First-principles data

1. Au8Pd2Mg in Immm: r2SCAN states at the Fermi level 0.33 per eV per atom
2. PtLa2Si3 in P6/mmm: r2SCAN states at the Fermi level 0.50 per eV per atom
3. SnAl2Ru3 in P4/mmm: r2SCAN states at the Fermi level 0.70 per eV per atom
4. Zn8Pd2Ir in Immm: r2SCAN states at the Fermi level 0.30 per eV per atom
5. GaZnSr in Imm2: r2SCAN states at the Fermi level 0.40 per eV per atom
6. RhFe5 in Cmmm: r2SCAN states at the Fermi level 0.48 per eV per atom
7. Re2SbO6 in C2/c: r2SCAN states at the Fermi level 0.24 per eV per atom
8. Sn4Au2Ba in P42/mnm: r2SCAN states at the Fermi level 0.48 per eV per atom
9. Ti5Zn6In in Immm: r2SCAN states at the Fermi level 0.40 per eV per atom
10. Ag7Ga3 in C2/m: r2SCAN states at the Fermi level 0.31 per eV per atom
11. LaInGaSn in Pmmm: r2SCAN states at the Fermi level 0.45 per eV per atom
12. NbTi2S6 in C2/m: r2SCAN+rVV10 states at the Fermi level 0.34 per eV per atom
13. AlAgSc2 in P4/mmm: r2SCAN states at the Fermi level 0.57 per eV per atom
14. AlHfRu2 in P4/mmm: r2SCAN states at the Fermi level 0.47 per eV per atom
15. Ga3Cu2Pd in Pmc21: r2SCAN states at the Fermi level 0.23 per eV per atom
16. GaY4PTe2 in P2/m: r2SCAN+rVV10 states at the Fermi level 0.23 per eV per atom
17. InZnMn2 in P4/mmm: r2SCAN states at the Fermi level 0.40 per eV per atom
18. RhWV6 in Cmmm: r2SCAN states at the Fermi level 0.79 per eV per atom
19. PtIr3 in P4/mmm: r2SCAN states at the Fermi level 1.00 per eV per atom
20. Ca3Sr2Sb3 in P63/mcm: r2SCAN+rVV10 states at the Fermi level 0.12 per eV per atom
21. Al2ZrSc5 in Pbam: r2SCAN states at the Fermi level 0.94 per eV per atom
22. PuPa2Ca3P6 in C2/m: r2SCAN states at the Fermi level 0.56 per eV per atom
23. AlZn5Sr6 in Cmmm: r2SCAN states at the Fermi level 0.67 per eV per atom
24. BaPtCu in P-6m2: r2SCAN states at the Fermi level 0.35 per eV per atom
25. SrBi in P4/mmm: r2SCAN+rVV10 states at the Fermi level 0.50 per eV per atom
26. Ca2NiRuSn4 in Amm2: r2SCAN states at the Fermi level 0.37 per eV per atom
27. InZn6Au12 in R-3: r2SCAN states at the Fermi level 0.25 per eV per atom
28. CaIrIn2Al2 in Pmma: r2SCAN states at the Fermi level 0.20 per eV per atom
29. Fe2W4C in Fd-3m: r2SCAN states at the Fermi level 0.55 per eV per atom
30. Ti3Au2Al in P4/mmm: r2SCAN states at the Fermi level 0.56 per eV per atom
31. Mo2IrB2 in Immm: r2SCAN states at the Fermi level 0.45 per eV per atom
32. In3CoSr2 in P63/mmc: r2SCAN states at the Fermi level 0.52 per eV per atom